DFT results

cubic perovskite CsCaCl3 (Pm-3m) was studied in r²SCAN, where its V/N equals 31.6 Å³/atom.

HfZrBSi (P4/mmm) was studied in r²SCAN, where its V/N equals 16.9 Å³/atom.